Crystal, Symmetry, Theory, Result
monoclinic Y₄GeAsTe₂, P2/m, r2SCAN+rVV10, Y 4d projected DOS at the Fermi level (states/eV per Y atom) 0.43; Ge 4s projected DOS at the Fermi level (states/eV per Ge atom) 0.002; Ge 4p projected DOS at the Fermi level (states/eV per Ge atom) 0.081; As 4s projected DOS at the Fermi level (states/eV per As atom) 0.002; As 4p projected DOS at the Fermi level (states/eV per As atom) 0.049; Te 5s projected DOS at the Fermi level (states/eV per Te atom) 0.002
CaYPd4, F-43m, r2SCAN, Ca 3d projected DOS at the Fermi level (states/eV per Ca atom) 0.22; Y 4d projected DOS at the Fermi level (states/eV per Y atom) 0.81; Pd 4d projected DOS at the Fermi level (states/eV per Pd atom) 0.38
tetragonal AlFe₂Ge, P4/mmm, r2SCAN, Fe 3d projected DOS at the Fermi level (states/eV per Fe atom) 1.18; Al 3p projected DOS at the Fermi level (states/eV per Al atom) 0.098; Ge 4s projected DOS at the Fermi level (states/eV per Ge atom) 0.018; Ge 4p projected DOS at the Fermi level (states/eV per Ge atom) 0.23
tetragonal Ru₂VNb₅, I4/mmm, r2SCAN, Nb 4d projected DOS at the Fermi level (states/eV per Nb atom) 0.39; V 3d projected DOS at the Fermi level (states/eV per V atom) 0.98; Ru 4d projected DOS at the Fermi level (states/eV per Ru atom) 0.33
Sc2HfZr6, C2/m, r2SCAN, Sc 3d projected DOS at the Fermi level (states/eV per Sc atom) 0.96; Hf 5d projected DOS at the Fermi level (states/eV per Hf atom) 0.92; Zr 4d projected DOS at the Fermi level (states/eV per Zr atom) 0.89
tetragonal Ti₂Zr₂GeSi, P4mm, r2SCAN, Zr 4d projected DOS at the Fermi level (states/eV per Zr atom) 0.64; Ti 3d projected DOS at the Fermi level (states/eV per Ti atom) 0.86; Ge 4s projected DOS at the Fermi level (states/eV per Ge atom) 0.004; Ge 4p projected DOS at the Fermi level (states/eV per Ge atom) 0.086; Si 3p projected DOS at the Fermi level (states/eV per Si atom) 0.078
orthorhombic Sn₄Cu₂SrBa, Amm2, r2SCAN, Ba 5d projected DOS at the Fermi level (states/eV per Ba atom) 0.40; Sr 4d projected DOS at the Fermi level (states/eV per Sr atom) 0.37; Cu 3d projected DOS at the Fermi level (states/eV per Cu atom) 0.13; Sn 5s projected DOS at the Fermi level (states/eV per Sn atom) 0.049; Sn 5p projected DOS at the Fermi level (states/eV per Sn atom) 0.42
tetragonal ZnRu₄Ti₃, P4/mmm, r2SCAN, Ti 3d projected DOS at the Fermi level (states/eV per Ti atom) 0.37; Ru 4d projected DOS at the Fermi level (states/eV per Ru atom) 0.42; Zn 3d projected DOS at the Fermi level (states/eV per Zn atom) 0.034